Computed values

| Compound | Space group | Case | Functional | Remark | Result |
|---|---|---|---|---|---|
| In0.0625Ga0.9375Sb/Al0.8125Ga0.1875As0.0625Sb0.9375 on Al0.625Ga0.375Sb(001) | - | - | HSE06 + spin-orbit coupling | - | conduction band offset (Al0.8125Ga0.1875As0.0625Sb0.9375 relative to In0.0625Ga0.9375Sb) 0.547 eV; valence band offset (In0.0625Ga0.9375Sb relative to Al0.8125Ga0.1875As0.0625Sb0.9375) 0.409 eV; theoretical bandgap of In0.0625Ga0.9375Sb 0.461 eV; theoretical bandgap of Al0.8125Ga0.1875As0.0625Sb0.9375 1.416 eV |
| (3 3 -1)-oriented GaAl2As3 surface | #9 | top layer GaAl2As3, then GaAl2As3, from the bulk band edges | r2SCAN | - | surface ionization potential 5.46 eV |
| Zr4N | #221 | - | r2SCAN | - | bulk modulus B 137 GPa |
| cubic Bi2Ru2O7(110) on a tetragonal GeO2(100) substrate | - | - | r²SCAN+rVV10 | this method failed a lab check: work of separation | work of separation 1.04 J m⁻² |
| SnIr2O7 | #14 | - | r²SCAN+rVV10 | - | volumetric mass density 9.25 g/cc; energy above the convex hull of competing phases 139 meV atom⁻¹; energy of cohesion 4.91 eV/atom |
| InAlSe2 | #15 | conduction-band electrons | HSE06 + spin-orbit coupling | - | peak thermoelectric power factor per relaxation time at 300 K 2.7 ×10¹⁰ W/(m K² s); peak thermoelectric power factor per relaxation time at 600 K 9.4 ×10¹⁰ W/(m K² s); peak thermoelectric power factor per relaxation time at 900 K 19 ×10¹⁰ W/(m K² s) |
| MnAl2TiO6 | #146 | at 300 K | r²SCAN+U | - | ω at 50% κph accumulation (100 nm grains) 113 1/cm; ω at 90% κph accumulation (100 nm grains) 314 1/cm |
| Ho2CrO5 | #62 | - | r²SCANh | 4f levels left out | theoretical bandgap 2.25 eV |
| NOBr | Pnma | - | optB86b-vdW | - | volumetric mass density 2.96 g/cc; energy above the convex hull of competing phases 166 meV atom⁻¹ |
| (10-10)-oriented NaTl2CrCl6 surface | #164 | 11.9 Å film | r²SCAN+rVV10 | - | surface ionization potential 6.56 eV |
| thortveitite (scandium disilicate) | - | Si monovacancy, in the growth that favours it most | r²SCAN with HSE06 band edges | further charges may be stable | formation energy E_f of the defect with charge -4 for a Fermi level at the top of the valence band 18.98 eV |
| KBiS2 (potassium bismuth sulfide) | #166 | - | HSE06 + spin-orbit coupling | - | undoped conductivity σ along lattice vector a divided by scattering time τ at 900 K 0.0024 ×10¹⁸ per Ω m s; intrinsic electrical conductivity in the c direction divided by the relaxation time at 900 K 0.00015 ×10¹⁸ per Ω m s |